DFT results

Q: What does r²SCAN give for Pt3Sc5 in P63/mcm?
A: The interstitial electron count per f.u. is 0.16.

Task: estimate the r²SCAN result for Ba3Sr6In in P21/m.
Answer: interstitial electron count per f.u. 0.07